First-principles data

- MgCrRu2 (space group P4/mmm): DFT (r2SCAN) CIE L* 83, redness (a*) 2, CIE b* -1, C* 2
- MoWV₂ (space group Fm3̄m, #225): DFT (r2SCAN) CIE L* 81, redness (a*) -1, CIE b* 1, C* 1
- Al₅Pd₃Ca₂ (space group Ibam, #72): DFT (r2SCAN) CIE L* 81, redness (a*) 1, CIE b* 12, C* 12
- Mg5Rh2 (space group R-3m): DFT (r2SCAN) CIE L* 78, redness (a*) 4, CIE b* 5, C* 6
- Ag₃Mg₂Sr (space group Cmcm, #63): DFT (r2SCAN) CIE L* 90, redness (a*) 0.00, CIE b* 4, C* 4
- Y₈Ge₃TeSe₄ (space group R3̄m, #166): r2SCAN+rVV10 CIE L* 65, redness (a*) 1, CIE b* 2, C* 3
- RhZr₂Ge₂ (space group C2/m, #12): DFT (r2SCAN) CIE L* 77, redness (a*) 0.00, CIE b* 5, C* 5
- Ga₅Ag₇Y (space group Imm2, #44): DFT (r2SCAN) CIE L* 87, redness (a*) 0.00, CIE b* 4, C* 4